DFT-r2SCAN predicts that AuPd₆Mn (space group P4/mmm, tetragonal) has a bulk modulus of 169 GPa.